Crystal, Symmetry, Theory, Remark, Result, lab value
CoSbSe3, Pnma, r2SCAN+rVV10, -, energy above hull 24 meV/atom; cohesive energy 3.48 eV/atom; density 6.51 g/cm³; formation energy with spin-orbit coupling -0.301 eV/atom, -
MnTlSbI6, P312, r2SCAN+U+rVV10, -, energy above hull 41 meV/atom; density 5.12 g/cm³; formation energy with spin-orbit coupling -0.540 eV/atom, -
TiK2TeS2, Cmcm, r2SCAN+rVV10, -, energy above hull 0.0 meV/atom; cohesive energy 4.04 eV/atom; density 3.12 g/cm³; formation energy with spin-orbit coupling -1.465 eV/atom, -
Ca11Al14O32, C2, r2SCAN meta-GGA, -, energy above hull 14 meV/atom; cohesive energy 6.18 eV/atom; density 2.56 g/cm³, -
BiCa2NaCl8, P2/m, r2SCAN+rVV10, -, energy above hull 19 meV/atom; cohesive energy 3.70 eV/atom; density 3.00 g/cm³; formation energy with spin-orbit coupling -2.116 eV/atom, -
GaHo4SbS9, Aea2, r2SCAN meta-GGA, 4f levels left out, energy above hull 0.0 meV/atom; density 5.81 g/cm³; formation energy with spin-orbit coupling -1.794 eV/atom, "density = 5.874 g/cm³ (orthorhombic, calculated from X-ray cell)"
HfIn2F6, P-3m1, r2SCAN+rVV10, -, energy above hull 66 meV/atom; cohesive energy 4.99 eV/atom; density 4.80 g/cm³; formation energy with spin-orbit coupling -3.062 eV/atom, -
Ti2MnNa3Se6, P-1, r2SCAN meta-GGA, -, energy above hull 3 meV/atom; cohesive energy 3.89 eV/atom; density 4.44 g/cm³, -
C14H12Br2O2, P-1, r2SCAN+rVV10, -, energy above hull 184 meV/atom; cohesive energy 4.98 eV/atom; density 2.01 g/cm³, -
TiZr2Pb3O9, P3m1, r2SCAN meta-GGA, -, energy above hull 36 meV/atom; cohesive energy 5.98 eV/atom; density 7.92 g/cm³; formation energy with spin-orbit coupling -2.579 eV/atom, -
SrSnO3, C2/m, r2SCAN meta-GGA, -, energy above hull 124 meV/atom; cohesive energy 5.07 eV/atom; density 5.67 g/cm³; formation energy with spin-orbit coupling -2.353 eV/atom, "SrSnO3 (perovskite, Pnma): density = 6.434 g/cm³ (from unit-cell volume)"
calcium telluride, P6_3/mmc, r2SCAN+rVV10, -, energy above hull 42 meV/atom; cohesive energy 4.24 eV/atom; density 4.31 g/cm³; formation energy with spin-orbit coupling -1.875 eV/atom, "CaTe (B1, Fm-3m): density = 4.33 g/cm³; CaTe (Fm-3m): cohesive energy = 662 kJ/mol (heats of formation), formation enthalpy = -63 kcal/mol"